DFT results

crystal  symmetry  theory  result
barium zirconium trisulfide  C2/m, monoclinic  r²SCAN+rVV10  Bader partial charge averaged over Ba sites 1.56 e; Bader partial charge averaged over Zr sites 2.15 e; Bader partial charge averaged over S sites -1.24 e
La2Ga3Si  P-6m2, hexagonal  r²SCAN  Bader partial charge averaged over La sites 1.43 e; Bader partial charge averaged over Ga sites -0.65 e; Bader partial charge averaged over Si sites -0.90 e
ZrMoO5  C2/c, monoclinic  r²SCAN  Bader partial charge averaged over Zr sites 2.73 e; Bader partial charge averaged over Mo sites 2.77 e; Bader partial charge averaged over O sites -1.10 e
osmium disilicide  C2/m, monoclinic  r²SCAN  Bader partial charge averaged over Os sites -1.44 e; Bader partial charge averaged over Si sites 0.72 e
Cs2Pd3US6  Fmmm  r²SCAN+rVV10  Bader partial charge averaged over Cs sites 0.83 e; Bader partial charge averaged over Pd sites 0.28 e; Bader partial charge averaged over U sites 2.07 e; Bader partial charge averaged over S sites -0.76 e
YPd6In  P4/mmm  r²SCAN  Bader partial charge averaged over Y sites 1.73 e; Bader partial charge averaged over Pd sites -0.43 e; Bader partial charge averaged over In sites 0.83 e
Li3Cu4NiO8  C2/m, monoclinic  r²SCAN+U  Bader partial charge averaged over Li sites 0.91 e; Bader partial charge averaged over Cu sites 1.23 e; Bader partial charge averaged over Ni sites 1.44 e; Bader partial charge averaged over O sites -1.13 e
BaMg5Cu2  Immm, orthorhombic  r²SCAN  Bader partial charge averaged over Ba sites 1.13 e; Bader partial charge averaged over Mg sites 1.04 e; Bader partial charge averaged over Cu sites -3.15 e
Tl3YCl6  C2, monoclinic  r²SCAN+rVV10  Bader partial charge averaged over Tl sites 0.75 e; Bader partial charge averaged over Y sites 2.17 e; Bader partial charge averaged over Cl sites -0.74 e
Sr4Zn3F14  P-62m, hexagonal  r²SCAN  Bader partial charge averaged over Sr sites 1.73 e; Bader partial charge averaged over Zn sites 1.51 e; Bader partial charge averaged over F sites -0.82 e
Y2NiPtO6  P2_1/c, monoclinic  r²SCAN+U  Bader partial charge averaged over Y sites 2.25 e; Bader partial charge averaged over Ni sites 1.33 e; Bader partial charge averaged over Pt sites 1.51 e; Bader partial charge averaged over O sites -1.22 e
CrGeWO6  P4_2nm, tetragonal  r²SCAN+U  Bader partial charge averaged over Cr sites 1.93 e; Bader partial charge averaged over Ge sites 2.56 e; Bader partial charge averaged over W sites 2.93 e; Bader partial charge averaged over O sites -1.24 e
CuIn3  P2_1/m, monoclinic  r²SCAN  Bader partial charge averaged over Cu sites -0.40 e; Bader partial charge averaged over In sites 0.13 e
TiNb5C6  C2/m, monoclinic  r²SCAN  Bader partial charge averaged over Ti sites 1.77 e; Bader partial charge averaged over Nb sites 1.86 e; Bader partial charge averaged over C sites -1.84 e
BiSbTe2  P3m1, trigonal  r²SCAN+rVV10  Bader partial charge averaged over Bi sites 0.55 e; Bader partial charge averaged over Sb sites 0.38 e; Bader partial charge averaged over Te sites -0.47 e
Hf3Se2  I4/mmm, tetragonal  r²SCAN+rVV10  Bader partial charge averaged over Hf sites 0.82 e; Bader partial charge averaged over Se sites -1.23 e
CaRu2Ga3  P6/mmm  r²SCAN  Bader partial charge averaged over Ca sites 1.40 e; Bader partial charge averaged over Ru sites -0.78 e; Bader partial charge averaged over Ga sites 0.05 e
CaMgPuN3  P2_1/m, monoclinic  r²SCAN  Bader partial charge averaged over Ca sites 1.44 e; Bader partial charge averaged over Mg sites 1.70 e; Bader partial charge averaged over Pu sites 2.04 e; Bader partial charge averaged over N sites -1.73 e
CaCu4Zn8  I4/mmm, tetragonal  r²SCAN  Bader partial charge averaged over Ca sites 1.38 e; Bader partial charge averaged over Cu sites -0.31 e; Bader partial charge averaged over Zn sites -0.02 e
Sc3SbO7  Cmcm, orthorhombic  r²SCAN  Bader partial charge averaged over Sc sites 2.14 e; Bader partial charge averaged over Sb sites 3.12 e; Bader partial charge averaged over O sites -1.36 e
LaMgAuGe2  I-4m2  r²SCAN  Bader partial charge averaged over La sites 1.51 e; Bader partial charge averaged over Mg sites 1.58 e; Bader partial charge averaged over Au sites -1.13 e; Bader partial charge averaged over Ge sites -0.98 e
Sc3Ir  Cmcm, orthorhombic  r²SCAN  Bader partial charge averaged over Ir sites -3.20 e
FrAsO2  Pbcm, orthorhombic  r²SCAN  Bader partial charge averaged over Fr sites 0.88 e; Bader partial charge averaged over As sites 1.65 e; Bader partial charge averaged over O sites -1.27 e
ErZnAl  P63/mmc  r²SCAN  Bader partial charge averaged over Er sites 1.44 e; Bader partial charge averaged over Zn sites -1.52 e; Bader partial charge averaged over Al sites 0.08 e
SrCu2(BO3)2  I-42m  r²SCAN  Bader partial charge averaged over Sr sites 1.69 e; Bader partial charge averaged over Cu sites 1.17 e; Bader partial charge averaged over B sites 2.41 e; Bader partial charge averaged over O sites -1.47 e
SrAu3Zn2  P6/mmm, hexagonal  r²SCAN  Bader partial charge averaged over Sr sites 1.46 e; Bader partial charge averaged over Au sites -0.74 e; Bader partial charge averaged over Zn sites 0.37 e
CuTa2F12  P-1, triclinic  r²SCAN+U+rVV10  Bader partial charge averaged over Cu sites 1.52 e; Bader partial charge averaged over Ta sites 3.28 e; Bader partial charge averaged over F sites -0.67 e
La12InSi5  Immm, orthorhombic  r²SCAN  Bader partial charge averaged over La sites 0.87 e; Bader partial charge averaged over In sites -2.06 e; Bader partial charge averaged over Si sites -1.67 e
LiY3SiS7  P6_3, hexagonal  r²SCAN  Bader partial charge averaged over Li sites 0.88 e; Bader partial charge averaged over Y sites 2.05 e; Bader partial charge averaged over Si sites 2.72 e; Bader partial charge averaged over S sites -1.39 e
Y2H2Br3Cl  P3m1  r²SCAN+rVV10  Bader partial charge averaged over Y sites 2.02 e; Bader partial charge averaged over H sites -0.64 e; Bader partial charge averaged over Br sites -0.68 e; Bader partial charge averaged over Cl sites -0.74 e
Ca2Ru2Si2B  C2/m, monoclinic  r²SCAN  Bader partial charge averaged over Ca sites 1.41 e; Bader partial charge averaged over Ru sites -1.12 e; Bader partial charge averaged over Si sites -0.15 e; Bader partial charge averaged over B sites -0.29 e
CaPdAl2  Pnma, orthorhombic  r²SCAN  Bader partial charge averaged over Ca sites 1.36 e; Bader partial charge averaged over Pd sites -3.04 e; Bader partial charge averaged over Al sites 0.84 e